First-principles data

[r2SCAN] CaMnOsP₂ (I-4m2): formation enthalpy = -0.8 eV atom⁻¹
[r2SCAN] Y₂MgGeO₆ (R-3): formation enthalpy = -3.1 eV atom⁻¹
[r2SCAN] RaAl₄S₇ (Pmn2₁): formation enthalpy = -1.5 eV atom⁻¹
[r2SCAN+rVV10] NaTlHfCl₆ (P-31c): formation enthalpy = -2.0 eV atom⁻¹